Formula; Symmetry; Functional; Result
YCuNiGe2; I-4m2, #119; DFT-r2SCAN; "unit cell volume 162.6 Å³; number of formula units Z 2"
NbWFe4; P63mc, #186; DFT-r2SCAN; cell volume V (Z = 2) 160.3 Å³
LaAgAl6; P4/mmm, #123; DFT-r2SCAN; "unit cell volume 162.5 Å³; number of atoms in the cell 8"
ferroelectric LiNbO3; R3c; DFT-PBEsol; cell volume (hexagonal axes, 30 atoms) 315.2 Å³
CuPt-ordered GaAlAs2; R3m, #160; PBE+D3(BJ); "unit-cell volume (hexagonal axes, 12 atoms) 276.4 Å³; volume per atom 23.04 Å³"
In2AlPAs2; Imm2, #44; PBEsol+D3(BJ); cell volume (Z = 2) 301.1 Å³
TaSiAs; P4/nmm, #129; rev-vdW-DF2; "unit cell volume (Z = 2) 97.02 Å³; volume per atom 16.17 Å³"
Nd2MgNi2; P4/mbm, #127; DFT-r2SCAN; "unit cell volume 216.9 Å³; number of formula units Z 2"
SrCo2GeO6; C2/m, #12; r²SCAN+U; "cell volume V 243.4 Å³; number of formula units Z 2"
GdMnB4; Pbam; DFT-r2SCAN; unit-cell volume (Z = 4) 236.4 Å³
Al2SeS; P3m1, #156; DFT (LDA); "volume of the unit cell 178.1 Å³; number of formula units Z 2"
VCrCo6; P-6m2, #187; DFT-r2SCAN; "cell volume V 82.57 Å³; number of atoms in the cell 8"
zinc-blende AlP; -; GFN1-xTB (tight binding); "cell volume V 172.0 Å³; number of formula units Z 4; volume per atom 21.50 Å³"
NaBNH5; Pbca, #61; r²SCAN+rVV10; unit cell volume (64 atoms) 565.1 Å³
Nb3Fe8Al; P3m1; DFT-r2SCAN; unit cell volume (12 atoms) 160.4 Å³
Y4BiTe3; Cmmm, #65; SOGGA11; volume of the conventional unit cell (16 atoms) 479.5 Å³